| compound | space group | functional | result |
|---|---|---|---|
| TlAg | P4/mmm, #123 | RPBE | unit cell volume 50.51 Å³; number of formula units Z 1 |
| Cu3Au-type Rh3Hf | - | DFT-PBEsol | unit cell volume (4 atoms) 58.80 Å³ |